Simulation summary

MgHgSi2P4 (I-4) was studied in r2SCAN meta-GGA, where its elastic constant (C16) equals -1.8 GPa.
UPd5Al2 (I4/mmm) was studied in r2SCAN meta-GGA, where its states at the Fermi level per eV per atom of its element (U 6d) equals 0.25, its states at the Fermi level per eV per atom of its element (U 5f) equals 2.92, its states at the Fermi level per eV per atom of its element (Pd 4d) equals 0.19 and its states at the Fermi level per eV per atom of its element (Al 3p) equals 0.25.
Ba3(SeO3)2I2 (C2/c) was studied in r2SCAN meta-GGA, where its electrons per atom (filled shells, Ba 5p) equals 5.9, its band centre from the valence band top (filled shells, Ba 5p) equals -11.17 eV, its electrons per atom (filled shells, Se 4p) equals 2.1, its band centre from the valence band top (filled shells, Se 4p) equals -4.82 eV, its electrons per atom (filled shells, I 5p) equals 5.7 and its band centre from the valence band top (filled shells, I 5p) equals -0.90 eV.
Au2Cl3 (Fdd2) was studied in r2SCAN+rVV10, where its volume equals 24.0 Å³/atom.
Within r2SCAN meta-GGA, KEuFe4P4 (P4/mmm) is found to have a states at the Fermi level of 0.72 per eV per atom.
Within r2SCAN meta-GGA, Ca3AuIn3Ge2 (P-62m) is found to have a plasma energy of 2.9 eV, a root mean square Fermi speed of 0.65 ×10⁶ m/s, a coupling weighted logarithmic mean phonon energy of 13 meV, a coupling weighted root mean square phonon energy of 16 meV, a lambda times mean square phonon energy of 41 meV² and a phonon energy below which half of lambda lies of 13 meV.
ZrNbAu2Ge4 (P4mm) was studied in r2SCAN meta-GGA, where its permittivity at 633 nm (ε1) equals 4.2 and its permittivity at 633 nm (ε2) equals 32.
A (11-20)-oriented surface of Cu6Al (R-3m) (3.9 Å film) was studied in r2SCAN meta-GGA, where its work function equals 4.53 eV.
Within WC, a Na_{Cd} center in chalcopyrite cadmium silicon phosphide (1 in 8) (remark: doubtful: it includes the strain energy of another functional's geometry) is found to have a substitution energy of 1.10 eV.
Within PET-OMat-S+D3(BJ) (machine-learned potential), stannite Cu2CdGeTe4 (+1.6% uniaxial strain along [001], other dimensions held) is found to have a lowest optical phonon at the zone centre (negative if imaginary) of 33.98 cm⁻¹.
a ScAlN2(110) [wurtzite (10-10)]/SnO2(110) junction, lattice match 2 was studied in r2SCAN+rVV10, where its work of separation equals 1.76 J/m², its shortest distance across equals 2.01 Å and its interface dipole equals -1.86 eV.
Within r2SCAN+U+rVV10, RbTi2Cl7 (P2_1/m) is found to have a mean spins with what they induce (Ti) of 1 μB.